1. SrPbTi₂O₆ (I-42m): DFT (PBEsol) unit cell volume 238.7 Å³, number of formula units Z 2